DFT results

γ-AgI / r2SCAN+rVV10 / isochoric specific heat at 298 K: 0.209 J/(g K)